Calculated properties

Crystal & Symmetry & System & Theory & Remark & Volume [Å³ per atom] \\
\hline
Sc2HfCu2 & P-3m1 & - & PET-MAD-S 1.6 (machine-learned potential) & - & 19.3 \\
Zn4Ni4Sr3 & I-43m, cubic & - & r²SCAN & - & 19.4 \\
Ru3BaGe6 & Cmcm, orthorhombic & - & r²SCAN & - & 19.8 \\
In5Te6 & C2/m, monoclinic & - & r2SCAN+rVV10 & - & 30.4 \\
InAlSn2 & P4/mmm & - & r2SCAN-L & - & 25.1 \\
Pt7Ni3 & C2/m, monoclinic & - & r²SCAN & - & 14.1 \\
Cu3AuSr4 & Pmm2, orthorhombic & - & DFT-LDA & - & 25.8 \\
Bi4Te1.5Se1.5 & R-3m & random alloy & r2SCAN+rVV10 & HSE06's gap comes out narrower than the semilocal one, so one of them is wrong & 32.9 \\